Calculated properties

| formula | space group | system | method | remark | result |
|---|---|---|---|---|---|
| rhombohedral CdSnAsP | #160 | - | r2SCAN with spin–orbit coupling | The undoped crystal's own electrons and holes change the coefficient by 10 μV/K or more up to 10²⁰ per cm³ at 300 K, up to 10²⁰ at 600 K and up to 10²⁰ at 900 K, and the second set's often at heavier doping and lower temperature too. Those values, of which some even have their sign reversed, hang on the overlap, and on giving electrons and holes the same relaxation time. r2SCAN can close a real gap. HSE06 gives these bands a gap of 0.05 eV | Seebeck coefficient along a at zero doping and T = 300 K -34 μV/K; Seebeck coefficient along a at zero doping and T = 600 K -37 μV/K; Seebeck coefficient along a at zero doping and T = 900 K -47 μV/K; Seebeck coefficient along c at zero doping and T = 300 K -14 μV/K; Seebeck coefficient along c at zero doping and T = 600 K -29 μV/K; Seebeck coefficient along c at zero doping and T = 900 K -86 μV/K |
| monoclinic Ba6Sb2AsSe | #14 | - | r2SCAN+rVV10 | - | formation energy -1.4 eV atom⁻¹ |
| rhombohedral Fe3Co2 (11-20) | #166 | - | r2SCAN meta-GGA | - | workfunction 4.9 eV |
| tetragonal ordered HgGe0.5Si0.5As2 | #82 | O substituting for As (OAs), at the chemical potential limit most favorable to the defect | r2SCAN+rVV10 with HSE06 band edges | - | formation energy E_f of the defect with charge +1 for a Fermi level at the top of the valence band 2.27 eV; formation energy E_f of the defect with charge 0 for a Fermi level at the top of the valence band 2.36 eV; formation energy E_f of the defect with charge -1 for a Fermi level at the top of the valence band 2.86 eV |
| Li3Ge3P7 | P21/m | - | r2SCAN shifted to the HSE06 gap | - | calculated E_onset − E_g 0.57 eV; direct optical absorption onset E_onset at 10 μm⁻¹ 2.62 eV; linear absorption coefficient (direct transitions, 589 nm) 2.6 per μm; maximum theoretical PV efficiency for a 0.5-micrometer-thick absorber (direct absorption only) 18.0 % |
| rhombohedral AuRhS2 | #160 | - | r2SCAN+rVV10 | - | mass per unit volume 8.52 g cm⁻³; E_hull (compound itself excluded from the hull) 190 meV per atom; E_coh per atom 4.24 eV atom⁻¹ |
| tetragonal LaYCr2O8 | #119 | - | r2SCAN+U | - | volume 14 A^3/atom |
| monoclinic K2Ca6Si4O15 | #13 | vacancy on the O sublattice (VO), Wyckoff site 4g, x = 0.29, y = 0.49, z = 0.99, growth conditions minimizing the defect's E_form | r2SCAN with HSE06 band edges | further charges may be stable | formation energy E_f of the defect with charge +2 for a Fermi level at the top of the valence band -6.22 eV; formation energy E_f of the defect with charge +1 for a Fermi level at the top of the valence band -1.99 eV; formation energy E_f of the defect with charge 0 for a Fermi level at the top of the valence band 1.43 eV |
| tetragonal EuIrGe3 | #107 | - | PBE+D3 | - | volume 19 A^3/atom |
| SrTiO3 | - | Ti migration by the vacancy mechanism, tetragonal, charge -4 | r2SCAN meta-GGA | The elastic band doubled back on itself, so its highest point may not be the hop's lowest saddle; not checked against measurements | activation energy for one hop over the second-shortest distance (3.91 Å) 5.16 eV |
| tetragonal ordered Mg0.25Hg0.75S | #115 | - | r2SCAN meta-GGA | - | calculated VBM–CBM gap 0.5 eV |
| tetragonal Ca2FeNi3P4 | #115 | - | r2SCAN meta-GGA | not the ground state | DOS within ~0.2 eV of E_F 0.445 states/eV per atom; spin polarization near the Fermi level -3.27 %; largest atomic spin magnetic moment 2.239 μB |